{"formula": "V2MnRaLi2O8", "sg": "P-3, no. 147", "xc": "r2SCAN+U", "average manganese spin moment with its induced spin polarisation included [μB]": 5}
{"formula": "Al2InRhSc3Ge2", "sg": "Amm2, no. 38", "xc": "DFT (r2SCAN)", "shear elastic modulus [GPa]": 73.1, "tensile modulus [GPa]": 179, "Poisson coefficient": 0.22, "density [g cm⁻³]": 5.63, "bulk modulus [GPa]": 108, "universal anisotropy index A^U": 0.16}
{"formula": "BaSb2O6", "sg": "C2/m, no. 12", "xc": "DFT (LDA)", "remark": "doubtful", "direction-averaged hole mass mh (harmonic mean) [mₑ]": 2.379}
{"formula": "In2Rh", "sg": "P-62m, no. 189", "xc": "DFT (r2SCAN)", "density of states N(E) averaged over approximately EF ± 0.2 eV [states/eV per atom]": 0.284}
{"formula": "Al2ZnCu4V", "sg": "P4/mmm, no. 123", "xc": "DFT (r2SCAN)", "3p orbital population per Al atom (occupied states)": 3.0, "normalized first moment of the occupied Al 3p projected density of states about EF [eV]": -3.84}
{"formula": "ordered Hf0.5Ti0.5NiSi", "sg": "R3m, no. 160", "case": "-1% biaxial strain in the (0001) plane", "xc": "DFT-PBEsol", "atomic volume [Å³/atom]": 14.6}
{"formula": "CsRb2BO3", "sg": "Pmmn", "xc": "DFT (r2SCAN)", "Rb quadrupolar coupling constant CQ (absolute value) [MHz]": 19.2, "highest nuclear quadrupole resonance frequency of rubidium [MHz]": 9.74, "Vzz(B) [×10²¹ V/m²]": 2.61, "B quadrupolar asymmetry parameter ηQ": 0.07, "B quadrupolar coupling constant CQ (absolute value) [MHz]": 2.57, "highest nuclear quadrupole resonance frequency of boron [MHz]": 1.28}
{"formula": "Ag16Hg8Ge7RuS32", "sg": "P1, no. 1", "xc": "DFT (r2SCAN)", "B0 [GPa]": 57}